Calculated properties

orthorhombic Ag₂F₂HgS [#63] / DFT-r2SCAN / field gradient Vzz (F): 6.45 ×10²¹ V/m² / field gradient's asymmetry (F): 0.31
orthorhombic Ag₁₀BaY [#47] / DFT-r2SCAN / field gradient Vzz (Ba): 8.79 ×10²¹ V/m² / field gradient's asymmetry (Ba): 0.00 / quadrupole coupling size (Ba): 50.2 MHz / highest NQR line (Ba): 25.1 MHz / field gradient Vzz (Y): 6.54 ×10²¹ V/m² / field gradient's asymmetry (Y): 0.33
Ti2AgN [R-3m] / DFT-r2SCAN / field gradient Vzz (Ti): 2.53 ×10²¹ V/m² / field gradient's asymmetry (Ti): 0.00 / quadrupole coupling size (Ti): 15.1 MHz / highest NQR line (Ti): 3.24 MHz / field gradient Vzz (Ag): -9.00 ×10²¹ V/m² / field gradient's asymmetry (Ag): 0.00
triclinic C₁₁H₈Cl₂CuN₂O [#2] / r2SCAN+rVV10 / field gradient Vzz (Cu): -11.2 ×10²¹ V/m² / field gradient's asymmetry (Cu): 0.21 / quadrupole coupling size (Cu): 59.7 MHz / highest NQR line (Cu): 30.1 MHz / field gradient Vzz (O): -17.8 ×10²¹ V/m² / field gradient's asymmetry (O): 0.25
V5CoRu6 [Cmmm] / DFT-r2SCAN / field gradient Vzz (Co): 0.83 ×10²¹ V/m² / field gradient's asymmetry (Co): 0.57 / quadrupole coupling size (Co): 8.46 MHz / highest NQR line (Co): 1.75 MHz
trigonal CaCl₆CrRb [#163] / r2SCAN+U+rVV10 / field gradient Vzz (Rb): -2.45 ×10²¹ V/m² / field gradient's asymmetry (Rb): 0.00 / quadrupole coupling size (Rb): 7.90 MHz / highest NQR line (Rb): 3.95 MHz / field gradient Vzz (Ca): 1.43 ×10²¹ V/m² / field gradient's asymmetry (Ca): 0.00
monoclinic CaO₃Sn [#15] / DFT-r2SCAN / field gradient Vzz (Ca): -2.78 ×10²¹ V/m² / field gradient's asymmetry (Ca): 0.69 / quadrupole coupling size (Ca): 2.74 MHz / highest NQR line (Ca): 0.558 MHz
Ba2(BO3)Cl [P-3m1] / DFT-r2SCAN / field gradient Vzz (B): 2.68 ×10²¹ V/m² / field gradient's asymmetry (B): 0.00 / quadrupole coupling size (B): 2.63 MHz / highest NQR line (B): 1.32 MHz / field gradient Vzz (O): -4.96 ×10²¹ V/m² / field gradient's asymmetry (O): 0.81
orthorhombic LiRb₂TaTe₄ [#70] / r2SCAN+rVV10 / field gradient Vzz (Rb): -2.34 ×10²¹ V/m² / field gradient's asymmetry (Rb): 0.97 / quadrupole coupling size (Rb): 7.57 MHz / highest NQR line (Rb): 4.34 MHz / field gradient Vzz (Li): -0.06 ×10²¹ V/m² / field gradient's asymmetry (Li): 0.28
tetragonal AuPdSi₂Y [#119] / DFT-r2SCAN / field gradient Vzz (Y): 0.51 ×10²¹ V/m² / field gradient's asymmetry (Y): 0.00 / field gradient's asymmetry (Pd): 0.00
TaBSe [R-3m] / r2SCAN+rVV10 / field gradient Vzz (Ta): -11.7 ×10²¹ V/m² / field gradient's asymmetry (Ta): 0.00 / quadrupole coupling size (Ta): 899 MHz / highest NQR line (Ta): 193 MHz / field gradient Vzz (B): -0.46 ×10²¹ V/m² / field gradient's asymmetry (B): 0.00
monoclinic CuPd₆Te [#12] / DFT-r2SCAN / field gradient Vzz (Cu): 0.91 ×10²¹ V/m² / field gradient's asymmetry (Cu): 0.29 / quadrupole coupling size (Cu): 4.83 MHz / highest NQR line (Cu): 2.45 MHz / field gradient Vzz (Te): -6.33 ×10²¹ V/m² / field gradient's asymmetry (Te): 0.02
monoclinic CrFe₂Pt₈ [#12] / DFT-r2SCAN / field gradient Vzz (Cr): 1.00 ×10²¹ V/m² / field gradient's asymmetry (Cr): 0.25 / quadrupole coupling size (Cr): 3.64 MHz / highest NQR line (Cr): 1.84 MHz / field gradient Vzz (Fe): -1.29 ×10²¹ V/m² / field gradient's asymmetry (Fe): 0.61
monoclinic Cl₄InKMg [#11] / r2SCAN+rVV10 / field gradient Vzz (K): -1.24 ×10²¹ V/m² / field gradient's asymmetry (K): 0.44 / quadrupole coupling size (K): 1.81 MHz / highest NQR line (K): 0.931 MHz / field gradient Vzz (Mg): 0.51 ×10²¹ V/m² / field gradient's asymmetry (Mg): 0.77
tetragonal Cu₄PdPt₄ [#139] / DFT-r2SCAN / field gradient Vzz (Pd): -2.39 ×10²¹ V/m² / field gradient's asymmetry (Pd): 0.00 / quadrupole coupling size (Pd): 38.2 MHz / highest NQR line (Pd): 11.5 MHz / field gradient Vzz (Cu): -0.86 ×10²¹ V/m² / field gradient's asymmetry (Cu): 0.92
BaRhIrAs2 [I-4m2] / DFT-r2SCAN / field gradient Vzz (Ba): -8.17 ×10²¹ V/m² / field gradient's asymmetry (Ba): 0.00 / quadrupole coupling size (Ba): 46.6 MHz / highest NQR line (Ba): 23.3 MHz / field gradient's asymmetry (Rh): 0.00
tetragonal Nb₂Si₂Ti [#127] / DFT-r2SCAN / field gradient Vzz (Ti): -0.86 ×10²¹ V/m² / field gradient's asymmetry (Ti): 0.00 / quadrupole coupling size (Ti): 5.13 MHz / highest NQR line (Ti): 1.10 MHz / field gradient Vzz (Nb): -1.58 ×10²¹ V/m² / field gradient's asymmetry (Nb): 0.42
cubic CeO₆Ra₂U [#225] / r2SCAN+U / field gradient Vzz (Ra): 0.00 ×10²¹ V/m² / field gradient Vzz (Ce): 0.00 ×10²¹ V/m² / field gradient Vzz (U): 0.00 ×10²¹ V/m² / field gradient Vzz (O): -1.97 ×10²¹ V/m² / field gradient's asymmetry (O): 0.00 / quadrupole coupling size (O): 1.22 MHz
monoclinic CoInSn₄ [#15] / DFT-r2SCAN / field gradient Vzz (Co): 0.40 ×10²¹ V/m² / field gradient's asymmetry (Co): 0.78 / quadrupole coupling size (Co): 4.02 MHz / highest NQR line (Co): 0.805 MHz / field gradient Vzz (In): 1.88 ×10²¹ V/m² / field gradient's asymmetry (In): 0.14
orthorhombic Cl₄InLa [#62] / r2SCAN+rVV10 / field gradient Vzz (La): -3.76 ×10²¹ V/m² / field gradient's asymmetry (La): 0.44 / quadrupole coupling size (La): 18.7 MHz / highest NQR line (La): 3.93 MHz / field gradient Vzz (In): -1.36 ×10²¹ V/m² / field gradient's asymmetry (In): 0.82
tetragonal As₂CaCs₂Yb [#115] / r2SCAN+rVV10 / field gradient Vzz (Cs): -2.84 ×10²¹ V/m² / field gradient's asymmetry (Cs): 0.12 / quadrupole coupling size (Cs): 0.235 MHz / highest NQR line (Cs): 0.050 MHz / field gradient Vzz (Ca): 2.40 ×10²¹ V/m² / field gradient's asymmetry (Ca): 0.00
tetragonal B₂Mg₂Ru₅Si [#127] / DFT-r2SCAN / field gradient Vzz (B): 0.23 ×10²¹ V/m² / field gradient's asymmetry (B): 0.67 / quadrupole coupling size (B): 0.223 MHz / highest NQR line (B): 0.120 MHz
TiCoAl [Pnma] / DFT-r2SCAN / field gradient Vzz (Ti): 2.26 ×10²¹ V/m² / field gradient's asymmetry (Ti): 0.54 / quadrupole coupling size (Ti): 13.5 MHz / highest NQR line (Ti): 2.81 MHz / field gradient Vzz (Co): 6.21 ×10²¹ V/m² / field gradient's asymmetry (Co): 0.78
hexagonal AuCuMg₃PdY₃ [#174] / DFT-r2SCAN / field gradient Vzz (Y): 3.59 ×10²¹ V/m² / field gradient's asymmetry (Y): 0.09 / field gradient Vzz (Mg): -0.26 ×10²¹ V/m² / field gradient's asymmetry (Mg): 0.67 / quadrupole coupling size (Mg): 1.26 MHz / highest NQR line (Mg): 0.353 MHz